Computed values

1. BaAg2In2 (#15): DFT-r2SCAN EFG V_zz (In) -10.6 ×10²¹ V/m², electric field gradient asymmetry η at the indium nucleus 0.52, magnitude of e²qQ/h at the In site 197 MHz, highest ν_NQR(In) 32.2 MHz
2. CaMgCd4 (#12): DFT-r2SCAN EFG V_zz (Ca) -0.78 ×10²¹ V/m², electric field gradient asymmetry η at the calcium nucleus 0.03, magnitude of e²qQ/h at the Ca site 0.766 MHz, highest ν_NQR(Ca) 0.164 MHz, EFG V_zz (Mg) -0.44 ×10²¹ V/m², electric field gradient asymmetry η at the magnesium nucleus 0.03
3. GeV2O4F2 (#62): r2SCAN+U EFG V_zz (Ge) -2.20 ×10²¹ V/m², electric field gradient asymmetry η at the germanium nucleus 0.50, magnitude of e²qQ/h at the Ge site 10.4 MHz, highest ν_NQR(Ge) 1.70 MHz, EFG V_zz (V) -8.89 ×10²¹ V/m², electric field gradient asymmetry η at the vanadium nucleus 0.38
4. Y2TaPt3Si4 (#115): DFT-r2SCAN EFG V_zz (Y) -2.22 ×10²¹ V/m², electric field gradient asymmetry η at the yttrium nucleus 0.80, electric field gradient asymmetry η at the tantalum nucleus 0.00
5. Cs2SnAs2Te6 (#147): r2SCAN+rVV10 EFG V_zz (As) -14.7 ×10²¹ V/m², electric field gradient asymmetry η at the arsenic nucleus 0.00, magnitude of e²qQ/h at the As site 111 MHz, highest ν_NQR(As) 55.3 MHz, EFG V_zz (Te) 57.5 ×10²¹ V/m², electric field gradient asymmetry η at the tellurium nucleus 0.90
6. CeCoSi2 (#63): DFT-r2SCAN EFG V_zz (Co) -1.14 ×10²¹ V/m², electric field gradient asymmetry η at the cobalt nucleus 0.37, magnitude of e²qQ/h at the Co site 11.6 MHz, highest ν_NQR(Co) 2.44 MHz
7. Sr2Pd6Ge3 (#189): DFT-r2SCAN EFG V_zz (Sr) 2.36 ×10²¹ V/m², electric field gradient asymmetry η at the strontium nucleus 0.00, magnitude of e²qQ/h at the Sr site 17.4 MHz, highest ν_NQR(Sr) 2.90 MHz, EFG V_zz (Ge) -4.71 ×10²¹ V/m², electric field gradient asymmetry η at the germanium nucleus 0.99
8. ScIr2PdB (#123): DFT-r2SCAN EFG V_zz (Sc) -1.77 ×10²¹ V/m², electric field gradient asymmetry η at the scandium nucleus 0.00, magnitude of e²qQ/h at the Sc site 9.39 MHz, highest ν_NQR(Sc) 2.01 MHz, electric field gradient asymmetry η at the palladium nucleus 0.00
9. InVTe3 (#11): r2SCAN+rVV10 EFG V_zz (In) -11.1 ×10²¹ V/m², electric field gradient asymmetry η at the indium nucleus 0.15, magnitude of e²qQ/h at the In site 208 MHz, highest ν_NQR(In) 34.6 MHz, EFG V_zz (V) 3.61 ×10²¹ V/m², electric field gradient asymmetry η at the vanadium nucleus 0.24
10. SrCaS2 (P4/nmm): r2SCAN+rVV10 EFG V_zz (Sr) 1.88 ×10²¹ V/m², electric field gradient asymmetry η at the strontium nucleus 0.00, magnitude of e²qQ/h at the Sr site 13.9 MHz, highest ν_NQR(Sr) 2.31 MHz, EFG V_zz (Ca) -1.17 ×10²¹ V/m², electric field gradient asymmetry η at the calcium nucleus 0.00
11. ilesite (MnSO4·4H2O): r2SCAN+U+rVV10 EFG V_zz (Mn) -0.80 ×10²¹ V/m², electric field gradient asymmetry η at the manganese nucleus 0.75, magnitude of e²qQ/h at the Mn site 6.36 MHz, highest ν_NQR(Mn) 1.75 MHz, EFG V_zz (S) -0.82 ×10²¹ V/m², electric field gradient asymmetry η at the sulfur nucleus 0.90
12. BaAg(SeO4)2 (P-1): DFT-r2SCAN EFG V_zz (Ag) -15.0 ×10²¹ V/m², electric field gradient asymmetry η at the silver nucleus 0.18, EFG V_zz (Ba) 4.01 ×10²¹ V/m², electric field gradient asymmetry η at the barium nucleus 0.79, magnitude of e²qQ/h at the Ba site 22.9 MHz, highest ν_NQR(Ba) 12.6 MHz
13. Rb8O3Br2 (P63mc): r2SCAN+rVV10 EFG V_zz (O) 1.16 ×10²¹ V/m², electric field gradient asymmetry η at the oxygen nucleus 0.87, magnitude of e²qQ/h at the O site 0.717 MHz, highest ν_NQR(O) 0.194 MHz
14. Ti4Mn3Rh (#47): DFT-r2SCAN EFG V_zz (Rh) 5.92 ×10²¹ V/m², electric field gradient asymmetry η at the rhodium nucleus 0.03
15. KPbSb (#186): r2SCAN+rVV10 EFG V_zz (Sb) -12.6 ×10²¹ V/m², electric field gradient asymmetry η at the antimony nucleus 0.00, magnitude of e²qQ/h at the Sb site 165 MHz, highest ν_NQR(Sb) 49.6 MHz
16. Rb4AuO (#63): r2SCAN+rVV10 EFG V_zz (O) -0.57 ×10²¹ V/m², electric field gradient asymmetry η at the oxygen nucleus 0.28, magnitude of e²qQ/h at the O site 0.355 MHz, highest ν_NQR(O) 0.105 MHz
17. LiUI6 (P-31m): r2SCAN+rVV10 EFG V_zz (Li) 0.007 ×10²¹ V/m², electric field gradient asymmetry η at the lithium nucleus 0.06, magnitude of e²qQ/h at the Li site 0.0072 MHz, highest ν_NQR(Li) 0.0036 MHz, EFG V_zz (I) 14.3 ×10²¹ V/m², electric field gradient asymmetry η at the iodine nucleus 0.81
18. La3Pd2Zn9 (#71): DFT-r2SCAN EFG V_zz (Pd) 9.29 ×10²¹ V/m², electric field gradient asymmetry η at the palladium nucleus 0.58, magnitude of e²qQ/h at the Pd site 148 MHz, highest ν_NQR(Pd) 42.0 MHz
19. Tl5CoCl8 (I-4m2): r2SCAN+U+rVV10 EFG V_zz (Co) 16.2 ×10²¹ V/m², electric field gradient asymmetry η at the cobalt nucleus 0.05, magnitude of e²qQ/h at the Co site 165 MHz, highest ν_NQR(Co) 35.2 MHz
20. Co2AsP (Pmn21): DFT-r2SCAN EFG V_zz (As) 10.2 ×10²¹ V/m², electric field gradient asymmetry η at the arsenic nucleus 0.96, magnitude of e²qQ/h at the As site 76.8 MHz, highest ν_NQR(As) 43.9 MHz, EFG V_zz (P) 4.61 ×10²¹ V/m², electric field gradient asymmetry η at the phosphorus nucleus 0.67
21. Pr3GeO5(PO4) (#14): DFT-r2SCAN EFG V_zz (Ge) -6.17 ×10²¹ V/m², electric field gradient asymmetry η at the germanium nucleus 0.84, magnitude of e²qQ/h at the Ge site 29.3 MHz, highest ν_NQR(Ge) 4.58 MHz, EFG V_zz (P) 1.51 ×10²¹ V/m², electric field gradient asymmetry η at the phosphorus nucleus 0.12
22. DyVO4 (I41/amd): DFT-r2SCAN EFG V_zz (V) -4.14 ×10²¹ V/m², electric field gradient asymmetry η at the vanadium nucleus 0.00, magnitude of e²qQ/h at the V site 5.21 MHz, highest ν_NQR(V) 1.12 MHz, EFG V_zz (O) 1.93 ×10²¹ V/m², electric field gradient asymmetry η at the oxygen nucleus 0.71
23. Sc3Cu4Sn4 (Immm): DFT-r2SCAN EFG V_zz (Cu) -1.60 ×10²¹ V/m², electric field gradient asymmetry η at the copper nucleus 0.61, magnitude of e²qQ/h at the Cu site 8.51 MHz, highest ν_NQR(Cu) 4.51 MHz
24. chalcopyrite BeSiAs2: DFT-r2SCAN EFG V_zz (Be) 0.00 ×10²¹ V/m², EFG V_zz (Si) 0.103 ×10²¹ V/m², electric field gradient asymmetry η at the silicon nucleus 0.00, EFG V_zz (As) -17.3 ×10²¹ V/m², electric field gradient asymmetry η at the arsenic nucleus 0.71, magnitude of e²qQ/h at the As site 130 MHz
25. NaTlCaCl4 (#74): r2SCAN+rVV10 EFG V_zz (Ca) 1.75 ×10²¹ V/m², electric field gradient asymmetry η at the calcium nucleus 0.59, magnitude of e²qQ/h at the Ca site 1.72 MHz, highest ν_NQR(Ca) 0.356 MHz
26. C9H8BrNO2 (#2): r2SCAN+rVV10 EFG V_zz (N) -2.56 ×10²¹ V/m², electric field gradient asymmetry η at the nitrogen nucleus 0.22, magnitude of e²qQ/h at the N site 1.27 MHz, highest ν_NQR(N) 1.02 MHz, EFG V_zz (Br) 75.1 ×10²¹ V/m², electric field gradient asymmetry η at the bromine nucleus 0.12
27. Y2NiAu (#38): DFT-r2SCAN EFG V_zz (Ni) -2.42 ×10²¹ V/m², electric field gradient asymmetry η at the nickel nucleus 0.05, magnitude of e²qQ/h at the Ni site 9.47 MHz, highest ν_NQR(Ni) 4.74 MHz
28. Ca3Ni2Cu2Sb4 (#164): DFT-r2SCAN EFG V_zz (Ni) 2.49 ×10²¹ V/m², electric field gradient asymmetry η at the nickel nucleus 0.00, magnitude of e²qQ/h at the Ni site 9.76 MHz, highest ν_NQR(Ni) 4.88 MHz, EFG V_zz (Cu) 6.82 ×10²¹ V/m², electric field gradient asymmetry η at the copper nucleus 0.00
29. Ti5VC5 (#12): DFT-r2SCAN EFG V_zz (V) -2.18 ×10²¹ V/m², electric field gradient asymmetry η at the vanadium nucleus 0.97, magnitude of e²qQ/h at the V site 2.74 MHz, highest ν_NQR(V) 0.528 MHz
30. MgIr4B4 (#86): DFT-r2SCAN EFG V_zz (Mg) 4.10 ×10²¹ V/m², electric field gradient asymmetry η at the magnesium nucleus 0.00, magnitude of e²qQ/h at the Mg site 19.7 MHz, highest ν_NQR(Mg) 5.92 MHz, EFG V_zz (B) 1.62 ×10²¹ V/m², electric field gradient asymmetry η at the boron nucleus 0.52
31. Cs2NaYSb2 (#72): r2SCAN+rVV10 EFG V_zz (Cs) 0.72 ×10²¹ V/m², electric field gradient asymmetry η at the cesium nucleus 0.65, magnitude of e²qQ/h at the Cs site 0.060 MHz, highest ν_NQR(Cs) 0.012 MHz, EFG V_zz (Na) 0.66 ×10²¹ V/m², electric field gradient asymmetry η at the sodium nucleus 0.96
32. VCrPt2 (#65): DFT-r2SCAN EFG V_zz (Cr) 0.71 ×10²¹ V/m²